At the r2SCAN level, V2CoPtH [P4/mmm, No. 123] shows a unit cell volume (5 atoms) of 53.80 Å³. At the HSE06 level, Ba2AlTaO6 [P63mc, No. 186] shows a volume of the conventional unit cell (Z = 2) of 269.8 Å³ and a volume per atom of 13.49 Å³. At the MACE-MPA-0 (machine-learned potential) level, LaScNiP2 [P63mc, No. 186] shows a cell volume of 189.7 Å³, a number of formula units Z of 2 and a volume per atom of 18.97 Å³. At the vdW-DF-cx level, ZrTa2C3 [Immm] shows a volume of the unit cell (Z = 2) of 138.7 Å³ and a volume per atom of 11.56 Å³. At the PBEsol level, Na3PS3 [R3m, No. 160] shows a unit cell volume (hexagonal axes, 21 atoms) of 450.4 Å³ and a volume per atom of 21.45 Å³. According to MACE-MPA-0 (machine-learned potential), MgHg5S3Te3 [P3m1, No. 156] has a unit cell volume of 380.0 Å³ and a number of atoms in the cell of 12. According to PBE, Rh has a volume of the unit cell of 56.14 Å³, a number of atoms in the cell of 4 and a volume per atom of 14.04 Å³. According to PBE, PdFe [Pm-3m, No. 221] (remark: not the ground state) has a unit-cell volume of 28.34 Å³ and a number of atoms in the cell of 2. At the r2SCAN+U level, NaLiMnO3 [C2/m, No. 12] shows a unit cell volume (Z = 4) of 223.2 Å³ and a volume per atom of 9.300 Å³. At the PET-OMAD-S (machine-learned potential) level, TaAs [I41md, No. 109] shows a unit-cell volume (8 atoms) of 136.6 Å³. According to PBE, rock-salt ZnTe [Fm-3m, No. 225] has a volume of the conventional unit cell of 190.8 Å³, a number of formula units Z of 4 and a volume per atom of 23.85 Å³. At the PBEsol level, Zr2GaN [R-3m] shows a conventional cell volume (hexagonal axes) of 188.6 Å³, a number of formula units Z of 3 and a volume per atom of 15.71 Å³.